Calculated properties

r2SCAN+rVV10 gives glassy Zr0.42Ta0.34La0.24O2.05 (remark: a learned potential made the glass) a mass density of 6.672 g/cc, an E of 108.512 GPa, a mean number of nearest neighbours around a cation of 6.530, an average bond length of 2.198 angstrom and a per-atom formation energy of -3.493 eV per atom. r2SCAN+rVV10 predicts that monoclinic YMoSbO7 (space group P21/c) has a ρ of 5.57 g/cc, an energy relative to the most stable decomposition products of 17 meV atom⁻¹ and a cohesive energy per atom of 5.75 eV per atom. r2SCAN+rVV10 predicts that Au2MoO4(CO2) (space group P-1) has a ρ of 6.95 g/cc, an energy relative to the most stable decomposition products of 67 meV atom⁻¹ and a cohesive energy per atom of 5.06 eV per atom. r2SCAN+rVV10 predicts that amorphous Ga54In26Zn20 oxide (remark: a learned potential made the glass) has a mass density of 5.71 g/cc. r²SCAN predicts that tetragonal ZrPt2Cu (space group P4/mmm) has a ρ of 14.37 g/cc, an energy relative to the most stable decomposition products of 160 meV atom⁻¹, a cohesive energy per atom of 5.97 eV per atom and a DOS(EF) of 0.64 per eV per atom. r²SCAN gives trigonal HgCdZn2Ti9N8 (space group P3m1) a ρ of 6.79 g/cc, an energy relative to the most stable decomposition products of 22 meV atom⁻¹, a cohesive energy per atom of 5.55 eV per atom and a DOS(EF) of 0.47 per eV per atom. r²SCAN gives monoclinic NaIrF5 (space group C2/c) a ρ of 5.01 g/cc, an energy relative to the most stable decomposition products of 6 meV atom⁻¹ and a cohesive energy per atom of 3.89 eV per atom. r2SCAN+rVV10 predicts that rhombohedral Au4S (space group R-3m) has a ρ of 13.67 g/cc, an energy relative to the most stable decomposition products of 73 meV atom⁻¹ and a cohesive energy per atom of 3.63 eV per atom. r²SCAN gives filled skutterudite CeOs4Sb12 a ρ of 9.58 g/cc. r²SCAN predicts that tetragonal Ba4Nb4O11 (space group P4/mmm) has a ρ of 6.61 g/cc, an energy relative to the most stable decomposition products of 83 meV atom⁻¹, a cohesive energy per atom of 6.36 eV per atom and a DOS(EF) of 0.22 per eV per atom. r²SCAN gives monoclinic Ga5Ge2 (space group Cm) a ρ of 5.08 g/cc, an energy relative to the most stable decomposition products of 10 meV atom⁻¹ and a cohesive energy per atom of 3.13 eV per atom. r²SCAN predicts that tetragonal Mg2ZnGa9 (space group P4/mmm) (remark: elastically unstable) has a ρ of 5.86 g/cc. r²SCAN predicts that hexagonal YAu2Ga3 (space group P6/mmm) has a ρ of 10.22 g/cc, an average distance from each atom to its closest neighbor of 2.771 angstrom, an a-axis lattice constant of 5.442 angstrom, a lattice constant c of 4.384 angstrom and an avg. NN distance at the Au site (6 neighbors) of 2.697 angstrom. HSE06 gives tetragonal Ti4Ni4In2SbAs (space group I-4) a ρ of 7.203 g/cc, an average distance from each atom to its closest neighbor of 2.465 angstrom, an a-axis lattice constant of 5.812 angstrom, a lattice constant c of 11.64 angstrom and an avg. NN distance at the As site (4 neighbors) of 2.405 angstrom. r2SCAN+rVV10 predicts that monoclinic CaO2 (space group C2/c) has a ρ of 3.28 g/cc, an energy relative to the most stable decomposition products of -17 meV atom⁻¹ and a cohesive energy per atom of 4.86 eV per atom. Experimentally, CaO2 (I4/mmm) has a density of 3.23 g/cm³. HSE06 gives tetragonal NaCl2 (space group I4/mmm) a ρ of 1.814 g/cc, an average distance from each atom to its closest neighbor of 2.526 angstrom, an a-axis lattice constant of 3.942 angstrom, a lattice constant c of 22.12 angstrom and an avg. NN distance at the Na site (5 neighbors) of 2.796 angstrom. r²SCAN predicts that Nb4C3O2 (space group R-3m) has a ρ of 6.95 g/cc, a cohesive energy per atom of 7.31 eV per atom and a DOS(EF) of 0.319 per eV per atom. r²SCAN predicts that tetragonal MgZrMoO6 (space group P42nm) has a ρ of 4.90 g/cc. r²SCAN predicts that a-Co0.77Ti0.1B0.13 (remark: a learned potential made the glass) has a mass density of 8.02 g/cc. r²SCAN gives a-Fe0.55Zr0.12B0.33 (remark: a learned potential made the glass) a mass density of 6.899 g/cc and a per-atom formation energy of -0.112 eV per atom. r2SCAN+rVV10 predicts that orthorhombic Y2W3O12 has a ρ of 4.38 g/cc and a cohesive energy per atom of 6.83 eV per atom. Experimentally, it has a density of 4.4 g/cm³. r2SCAN+rVV10 predicts that glassy Sn0.72Ge0.19In0.09O1.955 (remark: a learned potential made the glass) has a mass density of 6.188 g/cc, an E of 112.241 GPa, a mean number of nearest neighbours around a cation of 5.686, an average bond length of 2.039 angstrom and a per-atom formation energy of -1.727 eV per atom. r2SCAN+rVV10 predicts that alpha-AgGaO2 (space group R-3m) has a ρ of 7.32 g/cc, an energy relative to the most stable decomposition products of -69 meV atom⁻¹ and a cohesive energy per atom of 4.41 eV per atom. r2SCAN+U gives VO(OH) (space group Pnma) a ρ of 3.96 g/cc. Experiment gives VO(OH) (Pnma) a density of 4 g/cm³ (montroseite).